{"compound": "NaCuZrS3", "space_group": "Cmcm", "system": "free carriers (electrons)", "method": "HSE06 with spin–orbit coupling", "largest ratio of power factor to scattering time at 300 K [×10¹⁰ W/(m K² s)]": 18, "largest ratio of power factor to scattering time at 600 K [×10¹⁰ W/(m K² s)]": 40, "largest ratio of power factor to scattering time at 900 K [×10¹⁰ W/(m K² s)]": 54}
{"compound": "BiSiF7", "space_group": "P21", "system": "free carriers (electrons)", "method": "r2SCAN with spin–orbit coupling", "remark": "The electrons are so heavy that they may hop rather than move in bands, which the calculation assumes", "largest ratio of power factor to scattering time at 300 K [×10¹⁰ W/(m K² s)]": 7.3, "largest ratio of power factor to scattering time at 600 K [×10¹⁰ W/(m K² s)]": 11, "largest ratio of power factor to scattering time at 900 K [×10¹⁰ W/(m K² s)]": 12}